DFT results

According to DFT (r2SCAN), cubic antiperovskite Mg3NAs has a volume of 15 Å³ per atom.

At the DFT (r2SCAN) level, AgIrLi2 (Fm-3m) shows a volume of 13 Å³ per atom.

According to r²SCAN+rVV10, SnGa2Te (I-42d) has a volume of 29 Å³ per atom.

According to PET-OMAD-S (machine-learned potential), ordered AlSe0.2S0.8 (Immm) has a volume of 17 Å³ per atom.